- NdNbO4 (C2/c), (010) surface, ending in 2 O over Nd: r²SCAN (remark: 4f levels left out) azimuthally averaged tensile surface stress 1.2 N/m
- Tl4As3Bi (P-43m): r²SCAN electronic DOS in a window of about ±0.2 eV centered on the Fermi energy 0.103 states/eV per atom
- Br$_5$I$_3$O$_2$W$_2$ (P1): HISS+SOC calculated band gap 0.93 eV
- molybdenite (MoS$_2$) (P6$_3$/mmc), selenium substitutional on sulfur, substitution level 1/16: HSE06+D3(BJ) calculated largest E$_g$ near the Fermi energy 1.400 eV, calculated energy gap between occupied and unoccupied states 1.400 eV
- monolayer PdS2 on Ca2N: r2SCAN+rVV10 (remark: the sheet didn't stay whole) unrelaxed work of separation W$_{sep}$ 2.195 J/m2, sheet-to-surface distance 2.431 Å, work function Φ of the contact 3.588 eV, vacuum level change (sheet-covered minus bare surface) 0.901 eV
- KNiGa2(PO4)3·2H2O (C2/c): r2SCAN+U net magnetic moment μ 0.08 μB per atom
- AgAuF$_6$Ni (P-31c), for T = 300 K: r2SCAN+U lattice thermal conductivity κ$_L$ in the a direction 1.9 W m⁻¹ K⁻¹, lattice thermal conductivity along [010] 1.9 W m⁻¹ K⁻¹, c-axis lattice thermal conductivity 1.1 W m⁻¹ K⁻¹
- S$_5$Sc$_2$Zr(100) (C2/m): r²SCAN surface formation energy 0.24 J/m2
- O$_5$Se$_2$Zn (Pbcn), magnesium substitutional on zinc, in equilibrium with the host's decomposition products: r2SCAN with HSE06 band edges energy of formation for net charge 0 with the electron chemical potential at the VBM -0.08 eV
- Co$_2$Fe$_6$O$_{20}$P$_3$V (Pm): a test of r2SCAN+U's magnetic order (no splitting calculated) (remark: not an altermagnet) average altermagnetic spin splitting (HSE06) 0.000 eV
- KS$_8$Sc$_5$ (C2/m): r²SCAN V$_{zz}$(K) -1.60 ×10²¹ V/m², K-site field-gradient asymmetry parameter 0.89, K quadrupolar coupling magnitude 2.33 MHz, highest K NQR frequency 1.31 MHz
- CrLaSe$_3$(100) (Pnma), outermost layer Se, subsurface La, from the bulk band edges: r²SCAN conduction band minimum below the vacuum level 4.80 eV
- tetragonal Bi$_2$O$_2$Se(101) on a monoclinic HgCdO$_2$(010) substrate: r2SCAN+rVV10 work of separation (WoS) 0.81 J/m2, smallest cross-interface atomic separation 2.22 Å, interface dipole barrier -0.01 eV
- Ga$_2$Te$_3$ (Cc), tin substitutional on gallium, Wyckoff position 4a (0.03, 0.25, 0.5): r2SCAN+rVV10 with HSE06 band edges unpaired-spin count for q = +1 0.00, unpaired-spin count for q = 0 1, unpaired-spin count for q = -1 0.00
- In$_2$Te$_3$ (I4$_1$md), electron transport: r2SCAN+SOC S at carrier concentration 1e+18 cm⁻³ and T = 600 K -610 μV K⁻¹, S at carrier concentration 1e+19 cm⁻³ and T = 600 K -413 μV K⁻¹, S at carrier concentration 1e+20 cm⁻³ and T = 600 K -224 μV K⁻¹, S at carrier concentration 1e+21 cm⁻³ and T = 600 K -72 μV K⁻¹
- CoLa$_2$Mg(100) (C2/m), outermost layer Mg, subsurface La: r²SCAN work function φ 3.53 eV